DFT results

BaNi2Pb2O7 in I4/mmm by HISS (remark: not the ground state) => total magnetization 4.00 μB per formula unit
PtNi3 in C2/m by r2SCAN => total magnetic moment per formula unit 2.85 μB